Calculations on monoclinic indium tribromide (C2/m, no. 12) with DFT-HSE06 yield a computed band gap of 3.6 eV. With DFT-HSE06, we obtain for orthorhombic Tl2SbF5 (Cmcm, no. 63) a computed band gap of 4.5 eV.